Computed values

O8Sn3Ti (space group Immm, #71)
functional: DFT-r2SCAN
bulk over shear modulus: 2.11
longitudinal sound speed: 7.44 km/s
transverse sound speed: 4.01 km/s
mean sound speed: 4.48 km/s
Debye temperature: 587 K
minimum lattice thermal conductivity: 1.7 W/(m K)

potassium trithionate (K2S3O6) (space group Pnma, #62)
functional: DFT-r2SCAN
bulk over shear modulus: 2.16
longitudinal sound speed: 3.60 km/s
transverse sound speed: 1.93 km/s
mean sound speed: 2.15 km/s
Debye temperature: 247 K
minimum lattice thermal conductivity: 0.62 W/(m K)

Fe2Sb3 (space group R-3c, #167)
functional: DFT-r2SCAN
remark: metallic, and in good metals electrons carry most of the heat
bulk over shear modulus: 1.54
longitudinal sound speed: 4.12 km/s
transverse sound speed: 2.43 km/s
mean sound speed: 2.70 km/s
Debye temperature: 291 K
minimum lattice thermal conductivity: 0.66 W/(m K)

Ag3Ga8 (space group Pm-3m, #221)
functional: DFT-r2SCAN
remark: metallic, and in good metals electrons carry most of the heat
bulk over shear modulus: 3.31
longitudinal sound speed: 3.69 km/s
transverse sound speed: 1.71 km/s
mean sound speed: 1.93 km/s
Debye temperature: 215 K
minimum lattice thermal conductivity: 0.55 W/(m K)

MgSO4·5H2O (space group P-1)
functional: r²SCAN+rVV10
bulk over shear modulus: 1.70
longitudinal sound speed: 4.98 km/s
transverse sound speed: 2.86 km/s
mean sound speed: 3.17 km/s
Debye temperature: 467 K
minimum lattice thermal conductivity: 1.5 W/(m K)

LaFeP (space group P4/nmm)
functional: r²SCAN+rVV10
remark: metallic, and in good metals electrons carry most of the heat
bulk over shear modulus: 1.11
longitudinal sound speed: 3.98 km/s
transverse sound speed: 2.54 km/s
mean sound speed: 2.80 km/s
Debye temperature: 305 K
minimum lattice thermal conductivity: 0.68 W/(m K)

Sc5CN4 (space group I4/m)
functional: DFT-r2SCAN
remark: metallic, and in good metals electrons carry most of the heat
bulk over shear modulus: 1.45
longitudinal sound speed: 9.61 km/s
transverse sound speed: 5.77 km/s
mean sound speed: 6.38 km/s
Debye temperature: 838 K
minimum lattice thermal conductivity: 2.3 W/(m K)

AuGa4Rh5 (space group P4/mmm, #123)
functional: DFT-r2SCAN
remark: metallic, and in good metals electrons carry most of the heat
bulk over shear modulus: 2.54
longitudinal sound speed: 5.14 km/s
transverse sound speed: 2.61 km/s
mean sound speed: 2.93 km/s
Debye temperature: 362 K
minimum lattice thermal conductivity: 0.99 W/(m K)

InLiNbRh (space group F-43m, #216)
functional: DFT-r2SCAN
bulk over shear modulus: 2.13
longitudinal sound speed: 5.38 km/s
transverse sound speed: 2.89 km/s
mean sound speed: 3.23 km/s
Debye temperature: 383 K
minimum lattice thermal conductivity: 0.99 W/(m K)

Au5Cu4Zn4 (space group I4/m, #87)
functional: DFT-r2SCAN
remark: metallic, and in good metals electrons carry most of the heat
bulk over shear modulus: 4.40
longitudinal sound speed: 3.67 km/s
transverse sound speed: 1.53 km/s
mean sound speed: 1.73 km/s
Debye temperature: 211 K
minimum lattice thermal conductivity: 0.62 W/(m K)

In4MnS8Sn (space group R3m, #160)
functional: DFT-r2SCAN
remark: metallic, and in good metals electrons carry most of the heat
bulk over shear modulus: 2.58
longitudinal sound speed: 4.48 km/s
transverse sound speed: 2.26 km/s
mean sound speed: 2.54 km/s
Debye temperature: 265 K
minimum lattice thermal conductivity: 0.62 W/(m K)

Ba3GaO (space group Pnma)
functional: r²SCAN+rVV10
remark: metallic, and in good metals electrons carry most of the heat
bulk over shear modulus: 2.31
longitudinal sound speed: 3.33 km/s
transverse sound speed: 1.75 km/s
mean sound speed: 1.95 km/s
Debye temperature: 185 K
minimum lattice thermal conductivity: 0.38 W/(m K)

F6RhRu (space group R-3, #148)
functional: DFT-r2SCAN
bulk over shear modulus: 1.69
longitudinal sound speed: 4.43 km/s
transverse sound speed: 2.55 km/s
mean sound speed: 2.83 km/s
Debye temperature: 368 K
minimum lattice thermal conductivity: 1.0 W/(m K)

CGeLaRu2 (space group Cmcm, #63)
functional: DFT-r2SCAN
remark: metallic, and in good metals electrons carry most of the heat
bulk over shear modulus: 2.48
longitudinal sound speed: 5.45 km/s
transverse sound speed: 2.79 km/s
mean sound speed: 3.13 km/s
Debye temperature: 365 K
minimum lattice thermal conductivity: 0.94 W/(m K)

C5H4CaN2O5 (space group P21/c, #14)
functional: r²SCAN+rVV10
bulk over shear modulus: 2.28
longitudinal sound speed: 5.81 km/s
transverse sound speed: 3.06 km/s
mean sound speed: 3.42 km/s
Debye temperature: 481 K
minimum lattice thermal conductivity: 1.5 W/(m K)

Al3Fe8Nb (space group P3m1, #156)
functional: DFT-r2SCAN
remark: metallic, and in good metals electrons carry most of the heat
bulk over shear modulus: 1.78
longitudinal sound speed: 6.01 km/s
transverse sound speed: 3.40 km/s
mean sound speed: 3.78 km/s
Debye temperature: 480 K
minimum lattice thermal conductivity: 1.3 W/(m K)